DFT results

MgScGa2 in #123 | LDA | volume of the unit cell: 68.07 Å³ | number of atoms in the cell: 4
W2Ru3Al in #123 | MS2 | unit cell volume (Z = 1): 83.99 Å³
MgHgIn in #107 | r2SCAN | unit cell volume: 135.7 Å³ | number of atoms in the cell: 6
NdNiAl4 in Cmcm | r2SCAN | unit cell volume: 426.0 Å³ | number of formula units Z: 4 | volume per atom: 17.75 Å³
YPtCu in #63 | r2SCAN | unit-cell volume: 223.2 Å³ | number of atoms in the cell: 12
Li2Mg2Ag5 in #139 | r2SCAN | unit cell volume: 303.5 Å³ | number of atoms in the cell: 18
GeO2 in Fm-3m | r2SCAN | cell volume: 107.4 Å³ | number of atoms in the cell: 12 | volume per atom: 8.953 Å³
Ba2ZrSnN4 in #82 | PBEsol | volume of the unit cell: 299.3 Å³ | number of atoms in the cell: 16
TiO2(B) in #12 | Buckingham (force field) | cell volume (Z = 8): 286.5 Å³
LaNiSb in #194 | PBEsol | cell volume V: 137.6 Å³ | number of formula units Z: 2
W2RhPt3 in #25 | r2SCAN | volume of the unit cell: 89.70 Å³ | number of atoms in the cell: 6 | volume per atom: 14.95 Å³
IrZn8 in #139 | r2SCAN | cell volume V: 249.2 Å³ | number of formula units Z: 2
PdTl2 in #140 | r2SCAN | conventional cell volume (12 atoms): 270.4 Å³
ZrVCSi in #164 | optB88-vdW | cell volume V: 110.8 Å³ | number of formula units Z: 2
Co7Ir in #123 | r2SCAN (remark: doubtful: it relaxed to a cell whose proportions differ from the given one's by over 8%) | unit cell volume: 92.45 Å³ | number of formula units Z: 1
TaNb2Si4Ge2 in P1 | PBEsol | unit cell volume (9 atoms): 133.6 Å³ | volume per atom: 14.84 Å³